Calculated properties

DFT-r2SCAN gives Ti4BN2 in Cmcm an absolute value of the nuclear quadrupole coupling constant of nitrogen of 0.451 MHz and a highest ν_NQR(N) of 0.363 MHz.

DFT-r2SCAN gives Au2NbGa in P4/mmm, tetragonal an absolute value of the nuclear quadrupole coupling constant of gallium of 9.28 MHz and a highest ν_NQR(Ga) of 4.64 MHz.

DFT-r2SCAN gives Mo3Mn3N in Fd-3m, cubic an absolute value of the nuclear quadrupole coupling constant of nitrogen of 0.240 MHz and a highest ν_NQR(N) of 0.180 MHz.

DFT-r2SCAN gives La2O2ICl in P4mm, tetragonal an absolute value of the nuclear quadrupole coupling constant of iodine of 71.8 MHz, a highest ν_NQR(I) of 21.6 MHz, a chlorine electric field gradient (Vzz) of -4.66 ×10²¹ V/m², a ηQ(Cl) of 0.00, an absolute value of the nuclear quadrupole coupling constant of chlorine of 9.20 MHz and a highest ν_NQR(Cl) of 4.60 MHz.

DFT-r2SCAN gives BaCoUS3 in Cmcm an absolute value of the nuclear quadrupole coupling constant of cobalt of 56.1 MHz and a highest ν_NQR(Co) of 11.8 MHz.

DFT-r2SCAN predicts that SrCaPt in Pnma, orthorhombic has an absolute value of the nuclear quadrupole coupling constant of calcium of 0.766 MHz and a highest ν_NQR(Ca) of 0.156 MHz.

DFT-r2SCAN gives Ti2TaPt5 in Ibam, orthorhombic an absolute value of the nuclear quadrupole coupling constant of tantalum of 1019 MHz and a highest ν_NQR(Ta) of 213 MHz.

r2SCAN+rVV10 predicts that Sr2MnGaSe5 in Cmc21, orthorhombic has an absolute value of the nuclear quadrupole coupling constant of gallium of 18.0 MHz and a highest ν_NQR(Ga) of 9.25 MHz.

r2SCAN+rVV10 predicts that PbSn2GeBr8 in P2/m, monoclinic has an absolute value of the nuclear quadrupole coupling constant of germanium of 3.53 MHz and a highest ν_NQR(Ge) of 0.567 MHz.

r2SCAN+U predicts that CuMgP4O12 in C2/c, monoclinic has an absolute value of the nuclear quadrupole coupling constant of magnesium of 1.09 MHz and a highest ν_NQR(Mg) of 0.321 MHz.

r2SCAN+rVV10 predicts that C12H20F2GeN2O2 in C2/c, monoclinic has an absolute value of the nuclear quadrupole coupling constant of germanium of 125 MHz, a highest ν_NQR(Ge) of 20.8 MHz, an oxygen electric field gradient (Vzz) of -10.5 ×10²¹ V/m², a ηQ(O) of 0.94, an absolute value of the nuclear quadrupole coupling constant of oxygen of 6.52 MHz and a highest ν_NQR(O) of 1.74 MHz.

r2SCAN+rVV10 gives NaInGa2I4 in P2/m, monoclinic an absolute value of the nuclear quadrupole coupling constant of indium of 9.05 MHz and a highest ν_NQR(In) of 1.45 MHz.

DFT-r2SCAN gives CsRb2K3F6 in C2/m, monoclinic an absolute value of the nuclear quadrupole coupling constant of rubidium of 9.40 MHz and a highest ν_NQR(Rb) of 4.76 MHz.

DFT-r2SCAN gives CaNiGa5 in P4/mmm, tetragonal an absolute value of the nuclear quadrupole coupling constant of nickel of 5.42 MHz and a highest ν_NQR(Ni) of 2.71 MHz.

DFT-r2SCAN gives Sr2ZnSbO6 in R-3, rhombohedral an absolute value of the nuclear quadrupole coupling constant of zinc of 0.738 MHz, a highest ν_NQR(Zn) of 0.221 MHz, an antimony electric field gradient (Vzz) of 1.15 ×10²¹ V/m², a ηQ(Sb) of 0.00, an absolute value of the nuclear quadrupole coupling constant of antimony of 15.1 MHz and a highest ν_NQR(Sb) of 4.54 MHz.

r2SCAN+U predicts that MgNi2AsO6 in P1, triclinic has an absolute value of the nuclear quadrupole coupling constant of arsenic of 29.4 MHz and a highest ν_NQR(As) of 14.9 MHz.

DFT-r2SCAN gives Co2VSe4 in C2/m an absolute value of the nuclear quadrupole coupling constant of vanadium of 3.09 MHz and a highest ν_NQR(V) of 0.647 MHz.

DFT-r2SCAN predicts that Na3Mn3CrSe8 in R-3m, rhombohedral has an absolute value of the nuclear quadrupole coupling constant of manganese of 4.16 MHz, a highest ν_NQR(Mn) of 1.23 MHz, a chromium electric field gradient (Vzz) of 0.34 ×10²¹ V/m², a ηQ(Cr) of 0.00, an absolute value of the nuclear quadrupole coupling constant of chromium of 1.23 MHz and a highest ν_NQR(Cr) of 0.617 MHz.

r2SCAN+rVV10 gives CsHoZnSe3 in Cmcm, orthorhombic an absolute value of the nuclear quadrupole coupling constant of zinc of 11.0 MHz and a highest ν_NQR(Zn) of 3.27 MHz.

DFT-r2SCAN gives Ba2Au4In3Bi in P-4m2, tetragonal an absolute value of the nuclear quadrupole coupling constant of bismuth of 403 MHz and a highest ν_NQR(Bi) of 67.1 MHz.

DFT-r2SCAN gives HfZr2NiIr2Ga3 in Amm2, orthorhombic an absolute value of the nuclear quadrupole coupling constant of zirconium of 27.5 MHz, a highest ν_NQR(Zr) of 8.02 MHz, a nickel electric field gradient (Vzz) of 3.94 ×10²¹ V/m², a ηQ(Ni) of 0.10, an absolute value of the nuclear quadrupole coupling constant of nickel of 15.5 MHz and a highest ν_NQR(Ni) of 7.74 MHz.

DFT-r2SCAN predicts that CaCoC in P-1, triclinic has an absolute value of the nuclear quadrupole coupling constant of cobalt of 66.0 MHz, a highest ν_NQR(Co) of 14.1 MHz, a carbon electric field gradient (Vzz) of -3.20 ×10²¹ V/m² and a ηQ(C) of 0.76.

DFT-r2SCAN predicts that Ti2Fe5GaB2 in P4/mbm, tetragonal has an absolute value of the nuclear quadrupole coupling constant of gallium of 3.37 MHz, a highest ν_NQR(Ga) of 1.68 MHz, a boron electric field gradient (Vzz) of -0.33 ×10²¹ V/m², a ηQ(B) of 0.43, an absolute value of the nuclear quadrupole coupling constant of boron of 0.324 MHz and a highest ν_NQR(B) of 0.167 MHz.

DFT-r2SCAN gives Hf2AuIn in P4/mmm, tetragonal an absolute value of the nuclear quadrupole coupling constant of indium of 259 MHz and a highest ν_NQR(In) of 43.2 MHz.

r2SCAN+rVV10 predicts that Ta2NiSe4S2 in C2/m, monoclinic has an absolute value of the nuclear quadrupole coupling constant of tantalum of 788 MHz, a highest ν_NQR(Ta) of 151 MHz, a sulfur electric field gradient (Vzz) of 4.90 ×10²¹ V/m², a ηQ(S) of 0.49, an absolute value of the nuclear quadrupole coupling constant of sulfur of 8.23 MHz and a highest ν_NQR(S) of 4.28 MHz.

DFT-r2SCAN gives BaPtGe2Si in I4mm an absolute value of the nuclear quadrupole coupling constant of germanium of 48.8 MHz, a highest ν_NQR(Ge) of 7.90 MHz, a silicon electric field gradient (Vzz) of -2.81 ×10²¹ V/m² and a ηQ(Si) of 0.00.

r2SCAN+rVV10 predicts that Rb2SrPbSb2 in Ibam, orthorhombic has an absolute value of the nuclear quadrupole coupling constant of antimony of 244 MHz and a highest ν_NQR(Sb) of 64.6 MHz.

DFT-r2SCAN gives Mg2InTaN4 in I-42m, tetragonal an absolute value of the nuclear quadrupole coupling constant of indium of 92.4 MHz, a highest ν_NQR(In) of 15.4 MHz, a tantalum electric field gradient (Vzz) of 2.57 ×10²¹ V/m², a ηQ(Ta) of 0.00, an absolute value of the nuclear quadrupole coupling constant of tantalum of 197 MHz and a highest ν_NQR(Ta) of 42.3 MHz.

DFT-r2SCAN gives MgPtO3 in R3c an absolute value of the nuclear quadrupole coupling constant of oxygen of 8.88 MHz and a highest ν_NQR(O) of 2.46 MHz.

DFT-r2SCAN predicts that K4Li2TiGe4O13 in P4nc, tetragonal has an absolute value of the nuclear quadrupole coupling constant of lithium of 0.074 MHz, a highest ν_NQR(Li) of 0.042 MHz, a titanium electric field gradient (Vzz) of 0.93 ×10²¹ V/m², a ηQ(Ti) of 0.00, an absolute value of the nuclear quadrupole coupling constant of titanium of 5.57 MHz and a highest ν_NQR(Ti) of 1.19 MHz.

r2SCAN+rVV10 gives KSrPSe4 in P21/m, monoclinic an absolute value of the nuclear quadrupole coupling constant of strontium of 23.4 MHz, a highest ν_NQR(Sr) of 3.77 MHz, a phosphorus electric field gradient (Vzz) of 0.70 ×10²¹ V/m² and a ηQ(P) of 0.80.

r2SCAN+U gives Ba2CoIr3O12 in C2/m, monoclinic an absolute value of the nuclear quadrupole coupling constant of cobalt of 131 MHz and a highest ν_NQR(Co) of 25.6 MHz.